Task: estimate the PBE result for MnCoNi2 (Pmmm) (remark: not the ground state).
Answer: conventional cell volume (4 atoms) 45.84 Å³ and volume per atom 11.46 Å³

Task: estimate the r2SCAN result for AuLaSn (P-62m).
Answer: conventional cell volume (Z = 3) 233.4 Å³

Q: What does r2SCAN+SOC give for ordered Sc<sub>2</sub>P<sub>0.5</sub>As<sub>0.5</sub>Bi (P2/m)?
A: The conventional cell volume (8 atoms) is 184.1 Å³ and the volume per atom is 23.02 Å³.

Q: What does HSE06 give for B1 IRb?
A: The conventional cell volume is 413.3 Å³ and the number of atoms in the cell is 8.